| Crystal | Symmetry | Theory | Result |
|---|---|---|---|
| GdNiAl4Ge2 | R-3m | r2SCAN | principal EFG component V_zz at the Gd site 2.35 ×10²¹ V/m²; EFG asymmetry parameter η at the Gd site 0.00; unsigned quadrupole coupling constant (QCC) of Gd 72.2 MHz; highest Gd NQR frequency 36.1 MHz; principal EFG component V_zz at the Ni site -0.92 ×10²¹ V/m²; EFG asymmetry parameter η at the Ni site 0.00 |
| Ca2IrZn3 | R-3m | r2SCAN | principal EFG component V_zz at the Ca site 2.15 ×10²¹ V/m²; EFG asymmetry parameter η at the Ca site 0.00; unsigned quadrupole coupling constant (QCC) of Ca 2.12 MHz; highest Ca NQR frequency 0.455 MHz; principal EFG component V_zz at the Zn site -7.73 ×10²¹ V/m²; EFG asymmetry parameter η at the Zn site 0.06 |
| CaZrRuO6 | P-31c | r2SCAN | principal EFG component V_zz at the O site 4.64 ×10²¹ V/m²; EFG asymmetry parameter η at the O site 0.53; unsigned quadrupole coupling constant (QCC) of O 2.87 MHz; highest O NQR frequency 0.821 MHz |
| C10H10N2O4 | P2_1/c | r2SCAN+rVV10 | principal EFG component V_zz at the N site -8.64 ×10²¹ V/m²; EFG asymmetry parameter η at the N site 0.29; unsigned quadrupole coupling constant (QCC) of N 4.27 MHz; highest N NQR frequency 3.51 MHz |
| C12H9ClN2O4 | P-1 | r2SCAN+rVV10 | principal EFG component V_zz at the Cl site 0.55 ×10²¹ V/m²; EFG asymmetry parameter η at the Cl site 0.49; unsigned quadrupole coupling constant (QCC) of Cl 1.10 MHz; highest Cl NQR frequency 0.570 MHz |
| Ba4PdIn | C2/c | r2SCAN | principal EFG component V_zz at the Pd site -4.37 ×10²¹ V/m²; EFG asymmetry parameter η at the Pd site 0.29; unsigned quadrupole coupling constant (QCC) of Pd 69.7 MHz; highest Pd NQR frequency 20.6 MHz; principal EFG component V_zz at the In site 10.4 ×10²¹ V/m²; EFG asymmetry parameter η at the In site 0.34 |
| Ti2Ta3B6 | Cmmm | r2SCAN | principal EFG component V_zz at the Ti site 1.21 ×10²¹ V/m²; EFG asymmetry parameter η at the Ti site 0.47; unsigned quadrupole coupling constant (QCC) of Ti 7.22 MHz; highest Ti NQR frequency 1.51 MHz |
| La2PtZn3Ge4 | P-4m2 | r2SCAN | principal EFG component V_zz at the La site -1.65 ×10²¹ V/m²; unsigned quadrupole coupling constant (QCC) of La 8.22 MHz; highest La NQR frequency 1.76 MHz |
| Rb3ErBi2S6 | C2/m | r2SCAN+rVV10 | principal EFG component V_zz at the Bi site -1.05 ×10²¹ V/m²; EFG asymmetry parameter η at the Bi site 0.10; unsigned quadrupole coupling constant (QCC) of Bi 10.7 MHz; highest Bi NQR frequency 1.79 MHz |
| Ru4InSb12 | Im-3 | r2SCAN | principal EFG component V_zz at the Ru site 5.24 ×10²¹ V/m²; EFG asymmetry parameter η at the Ru site 0.00; unsigned quadrupole coupling constant (QCC) of Ru 58.2 MHz; highest Ru NQR frequency 17.5 MHz; principal EFG component V_zz at the In site 0.00 ×10²¹ V/m²; principal EFG component V_zz at the Sb site -20.2 ×10²¹ V/m² |
| Ni2PtGe | P4/mmm | r2SCAN | principal EFG component V_zz at the Ni site -4.09 ×10²¹ V/m²; EFG asymmetry parameter η at the Ni site 0.29; unsigned quadrupole coupling constant (QCC) of Ni 16.0 MHz; highest Ni NQR frequency 8.11 MHz |
| SrYGa | Cmcm | r2SCAN | principal EFG component V_zz at the Ga site -4.81 ×10²¹ V/m²; EFG asymmetry parameter η at the Ga site 0.03; unsigned quadrupole coupling constant (QCC) of Ga 19.9 MHz; highest Ga NQR frequency 9.94 MHz |
| ordered Hf0.5Zr0.5Sn2 | Amm2 | r2SCAN | principal EFG component V_zz at the Hf site -2.56 ×10²¹ V/m²; EFG asymmetry parameter η at the Hf site 0.27; unsigned quadrupole coupling constant (QCC) of Hf 208 MHz; highest Hf NQR frequency 44.3 MHz; principal EFG component V_zz at the Zr site -0.39 ×10²¹ V/m²; EFG asymmetry parameter η at the Zr site 0.90 |
| Ta4CoC2 | Cmcm | r2SCAN | principal EFG component V_zz at the Co site 4.19 ×10²¹ V/m²; EFG asymmetry parameter η at the Co site 0.74; unsigned quadrupole coupling constant (QCC) of Co 42.6 MHz; highest Co NQR frequency 8.59 MHz; principal EFG component V_zz at the C site -0.47 ×10²¹ V/m²; EFG asymmetry parameter η at the C site 0.09 |
| K3Ho2YO6 | C2/m | r2SCAN | principal EFG component V_zz at the Y site 8.57 ×10²¹ V/m²; EFG asymmetry parameter η at the Y site 0.00 |
| Sr2CeOsO6 | P2_1/c | r2SCAN | principal EFG component V_zz at the Sr site -4.70 ×10²¹ V/m²; EFG asymmetry parameter η at the Sr site 0.48; unsigned quadrupole coupling constant (QCC) of Sr 34.7 MHz; highest Sr NQR frequency 5.67 MHz |
| Sc3AuN | R-3c | r2SCAN | principal EFG component V_zz at the Sc site -6.02 ×10²¹ V/m²; EFG asymmetry parameter η at the Sc site 0.01; unsigned quadrupole coupling constant (QCC) of Sc 32.0 MHz; highest Sc NQR frequency 6.86 MHz; principal EFG component V_zz at the N site 0.10 ×10²¹ V/m²; EFG asymmetry parameter η at the N site 0.00 |
| Hg2MnTa2Se6 | C2/m | r2SCAN+rVV10 | principal EFG component V_zz at the Mn site 0.20 ×10²¹ V/m²; unsigned quadrupole coupling constant (QCC) of Mn 1.64 MHz; highest Mn NQR frequency 0.470 MHz; principal EFG component V_zz at the Ta site -12.0 ×10²¹ V/m²; EFG asymmetry parameter η at the Ta site 0.10 |
| Cr3Se2S2 | C2/m | r2SCAN | principal EFG component V_zz at the Se site -5.65 ×10²¹ V/m²; EFG asymmetry parameter η at the Se site 0.27; principal EFG component V_zz at the S site 2.23 ×10²¹ V/m²; EFG asymmetry parameter η at the S site 0.14; unsigned quadrupole coupling constant (QCC) of S 3.74 MHz; highest S NQR frequency 1.88 MHz |
| C10H12FeN6O2PdS4 | P-1 | r2SCAN+rVV10 | principal EFG component V_zz at the Fe site 15.5 ×10²¹ V/m²; EFG asymmetry parameter η at the Fe site 0.32; principal EFG component V_zz at the O site -15.4 ×10²¹ V/m²; EFG asymmetry parameter η at the O site 0.84; unsigned quadrupole coupling constant (QCC) of O 9.56 MHz; highest O NQR frequency 2.60 MHz |
| Sc2Ti2Sb2N | I4/mmm | r2SCAN | principal EFG component V_zz at the Sc site -2.97 ×10²¹ V/m²; EFG asymmetry parameter η at the Sc site 0.12; unsigned quadrupole coupling constant (QCC) of Sc 15.8 MHz; highest Sc NQR frequency 3.38 MHz; principal EFG component V_zz at the Ti site -9.03 ×10²¹ V/m²; EFG asymmetry parameter η at the Ti site 0.07 |
| Ni3In | P6_3/mmc | r2SCAN | principal EFG component V_zz at the Ni site -1.80 ×10²¹ V/m²; EFG asymmetry parameter η at the Ni site 0.71; unsigned quadrupole coupling constant (QCC) of Ni 7.04 MHz; highest Ni NQR frequency 3.80 MHz; principal EFG component V_zz at the In site 0.60 ×10²¹ V/m²; EFG asymmetry parameter η at the In site 0.53 |
| CsNiNbO2F4 | C2 | r2SCAN+U | principal EFG component V_zz at the Ni site 5.39 ×10²¹ V/m²; EFG asymmetry parameter η at the Ni site 0.05; unsigned quadrupole coupling constant (QCC) of Ni 21.1 MHz; highest Ni NQR frequency 10.6 MHz; principal EFG component V_zz at the Nb site 13.7 ×10²¹ V/m²; EFG asymmetry parameter η at the Nb site 0.68 |
| Ba2CaAsO6 | Fm-3m | r2SCAN | principal EFG component V_zz at the Ba site 0.00 ×10²¹ V/m²; principal EFG component V_zz at the Ca site 0.00 ×10²¹ V/m²; principal EFG component V_zz at the As site 0.00 ×10²¹ V/m²; principal EFG component V_zz at the O site 6.77 ×10²¹ V/m²; EFG asymmetry parameter η at the O site 0.00; unsigned quadrupole coupling constant (QCC) of O 4.19 MHz |
| C14H12N2O | P-1 | r2SCAN+rVV10 | principal EFG component V_zz at the O site 13.7 ×10²¹ V/m²; EFG asymmetry parameter η at the O site 0.23; unsigned quadrupole coupling constant (QCC) of O 8.47 MHz; highest O NQR frequency 2.51 MHz |
| C10H12N2O | P-1 | r2SCAN+rVV10 | principal EFG component V_zz at the O site -14.0 ×10²¹ V/m²; EFG asymmetry parameter η at the O site 0.33; unsigned quadrupole coupling constant (QCC) of O 8.68 MHz; highest O NQR frequency 2.55 MHz |
| YbYAl6(BO3)8 | R32 | r2SCAN | principal EFG component V_zz at the Y site -4.31 ×10²¹ V/m²; EFG asymmetry parameter η at the Y site 0.07 |
| K2GeP2 | Ibam | r2SCAN+rVV10 | principal EFG component V_zz at the K site 2.26 ×10²¹ V/m²; EFG asymmetry parameter η at the K site 0.62; unsigned quadrupole coupling constant (QCC) of K 3.30 MHz; highest K NQR frequency 1.75 MHz; principal EFG component V_zz at the Ge site -1.31 ×10²¹ V/m²; EFG asymmetry parameter η at the Ge site 0.69 |
| Cr2Ni3Rh3 | Pmmm | r2SCAN | principal EFG component V_zz at the Cr site -1.07 ×10²¹ V/m²; EFG asymmetry parameter η at the Cr site 0.73; unsigned quadrupole coupling constant (QCC) of Cr 3.89 MHz; highest Cr NQR frequency 2.11 MHz |
| CsTiSnBr6 | C2 | r2SCAN+U+rVV10 | principal EFG component V_zz at the Cs site 4.28 ×10²¹ V/m²; EFG asymmetry parameter η at the Cs site 0.51; unsigned quadrupole coupling constant (QCC) of Cs 0.355 MHz; highest Cs NQR frequency 0.074 MHz; principal EFG component V_zz at the Ti site 6.67 ×10²¹ V/m²; EFG asymmetry parameter η at the Ti site 0.04 |
| BaPd2Sn | Pmmn | r2SCAN | principal EFG component V_zz at the Ba site -12.5 ×10²¹ V/m²; EFG asymmetry parameter η at the Ba site 0.03; unsigned quadrupole coupling constant (QCC) of Ba 71.3 MHz; highest Ba NQR frequency 35.7 MHz; principal EFG component V_zz at the Pd site 11.2 ×10²¹ V/m²; EFG asymmetry parameter η at the Pd site 0.02 |
| Y3AsSe6 | Cmc21 | r2SCAN+rVV10 | principal EFG component V_zz at the As site -4.26 ×10²¹ V/m²; EFG asymmetry parameter η at the As site 0.56; unsigned quadrupole coupling constant (QCC) of As 32.0 MHz; highest As NQR frequency 16.8 MHz |